Computed values

Ga4Mn3CaO12 (space group Im-3, #204) by HSE06 hybrid DFT -> theoretical gap of one spin 5.13 eV
Tl3Mn2Br8 (space group C2/m) by HSE06 hybrid DFT -> theoretical gap of one spin 4.56 eV
LuCmN2 (space group R-3m) by HSE06 hybrid DFT -> theoretical gap of one spin 1.80 eV
IrCrTlO6 (space group P312, #149) by HSE06 hybrid DFT -> theoretical gap of one spin 2.97 eV
Sc3IBr7 (space group Cm, #8) by HSE06 hybrid DFT -> theoretical gap of one spin 3.88 eV